Simulation summary

At the the study of a molecule's splitting in DFT (r²SCAN, on a path from the gas that only a learned potential relaxed) level, Ac5OsS4 (001) (space group I4/m) (remark: on (001)) shows an activation barrier E_a for dissociative adsorption of N2(g) calculated with the r2SCAN functional of 0.00 eV.